Calculated properties

Ca2SiTe4 (I-42m, tetragonal) / r2SCAN meta-GGA / density 3.483 g/cm³ / mean distance to the nearest neighbour 2.678 Å / lattice constant a 7.627 Å / lattice constant c 10.14 Å / mean distance from the Ca site to its 4 nearest neighbours 3.073 Å
magnesium oxide MgO2 (I4/mcm, tetragonal) / r2SCAN meta-GGA / density 3.62 g/cm³ / energy above competing phases 343 meV/atom / cohesive energy 4.11 eV/atom [experimental value: MgO2 (Pa-3): density 3.3 g/cm³, cohesive energy 303.6 kcal/mol (single crystal, atomization enthalpy at 298.15 K)]
Zr55Ta25Si20 glass / r2SCAN meta-GGA (remark: a learned potential made the glass) / density 8.344 g/cm³ / mean coordination 12.04 / mean bond length 3.059 Å / formation energy -0.223 eV/atom
amorphous 66.7SiO2·21.3Li2O·12Al2O3 / r2SCAN+rVV10 (remark: a learned potential made the glass) / density 2.453 g/cm³ / Young's modulus 75.009 GPa / mean coordination of the cations 4.020 / mean bond length 1.783 Å / formation energy -2.915 eV/atom
copper zinc palladium fluoride CuZnPdF6 (P-31c, trigonal) / r2SCAN meta-GGA / density 5.30 g/cm³
Be2B2O5 (C2, monoclinic) / r2SCAN meta-GGA / density 3.12 g/cm³ / energy above competing phases 64 meV/atom / cohesive energy 6.50 eV/atom
iron germanide Fe3Ge (Pm-3m, cubic) / r2SCAN meta-GGA / density 8.11 g/cm³ / energy above competing phases -17 meV/atom / cohesive energy 4.54 eV/atom / states at Fermi level 0.35 per eV per atom
magnesium manganese scandium oxide MgMnScO4 (P4_3, tetragonal) / r2SCAN+U / density 3.96 g/cm³ / energy above competing phases 39 meV/atom
amorphous Sb13Ge12As6Se69 / a learned potential / density 4.453 g/cm³ / number density 32.101 atoms/nm³
praseodymium manganese oxide PrMnO4 (I4_1/amd, tetragonal) / r2SCAN meta-GGA / density 4.94 g/cm³ / energy above competing phases -42 meV/atom
SiSb4S7 (P-3m1, trigonal) / r2SCAN+rVV10 / density 4.423 g/cm³ / mean distance to the nearest neighbour 2.668 Å / lattice constant a 3.850 Å / lattice constant c 21.62 Å / mean distance from the S site to its first shell of neighbours 2.743 Å
lithium rhenium selenide Li2ReSe3 (R-3c, rhombohedral) / DFT (PBEsol) / density 7.268 g/cm³ / mean distance to the nearest neighbour 2.540 Å / lattice constant a 6.382 Å / lattice constant c 16.98 Å / mean distance from the Se site to its 6 nearest neighbours 2.557 Å
copper tantalum niobium oxide Cu2Ta3NbO11 (C2/c, monoclinic) / r2SCAN+U / density 7.45 g/cm³ / energy above competing phases 27 meV/atom
titanium boride TiB12 (Fm-3m, cubic) / r2SCAN meta-GGA / density 2.98 g/cm³ / energy above competing phases 159 meV/atom / cohesive energy 6.17 eV/atom / states at Fermi level 0.13 per eV per atom
Rb3CO3F (R-3c, rhombohedral) / r2SCAN meta-GGA / density 3.72 g/cm³ / energy above competing phases 6 meV/atom / cohesive energy 4.53 eV/atom
yttrium rhodium platinum germanide Y4RhPt6Ge6 (Im-3m, cubic) / r2SCAN meta-GGA / density 11.29 g/cm³ / energy above competing phases 26 meV/atom / cohesive energy 5.69 eV/atom / states at Fermi level 0.35 per eV per atom